First-principles data

pyrochlore Y2Ge2O7 (Fd-3m), interstitial Y, in the growth that favours it most
functional: r²SCAN with HSE06 band edges
remark: further charges may be stable
ΔEf(q = +1) with the Fermi energy at the VBM: 5.15 eV
ΔEf(q = 0) with the Fermi energy at the VBM: 10.32 eV

HgIn4As4Se (R3m), La on Hg's site, in the growth that favours it most
functional: r²SCAN+rVV10 with HSE06 band edges
ΔEf(q = +1) with the Fermi energy at the VBM: 1.20 eV
ΔEf(q = 0) with the Fermi energy at the VBM: 1.50 eV